{"formula": "BaCd17Pb", "sg": "R3m", "xc": "anisotropic Eliashberg theory in r²SCAN", "superconducting transition temperature from anisotropic Eliashberg theory with the r2SCAN functional [K]": 2.3}